Calculated properties

1. monoclinic Dy2O3 in C2/m, monoclinic, oxygen 1s core state: HSE06 hybrid DFT core-level binding energy referenced to the VBM 526.09 eV